C14 Laves phase ScTc2 (P63/mmc) by r2SCAN → unit cell volume (Z = 4) 201.1 Å³
FeNi2Ge3 (Pnma) by PBEsol → volume of the conventional unit cell (24 atoms) 312.2 Å³
PdPt2 (I4/mmm) by r2SCAN → volume of the unit cell 90.80 Å³, number of atoms in the cell 6
ordered MgSe0.5Te0.5 (P3m1) by PBE0+SOC → volume of the unit cell (4 atoms) 119.6 Å³
HgTe4W2 (R-3m) by HSE06+D3 → unit cell volume (hexagonal axes) 504.6 Å³, number of atoms in the cell 21
FeNi3Pt4 (I4/mmm) by PBEsol → volume of the unit cell 208.1 Å³, number of atoms in the cell 16
Mn3Rb2Te4 (P42/mcm) by r2SCAN+rVV10 → volume of the conventional unit cell 586.6 Å³, number of atoms in the cell 18, volume per atom 32.59 Å³
AuBiSn2 (P-3m1) by PET-MAD-S 1.6 (machine-learned potential) → cell volume V (4 atoms) 109.9 Å³, volume per atom 27.48 Å³